Calculated properties

| compound | symmetry | theory | μ₀M_spin [T] |
|---|---|---|---|
| Mn3Ni4Ga | I4/mmm | r2SCAN with spin–orbit coupling | 1.68 |
| tetragonal Fe4Ga | I4/m, No. 87 | r2SCAN with spin–orbit coupling | 1.99 |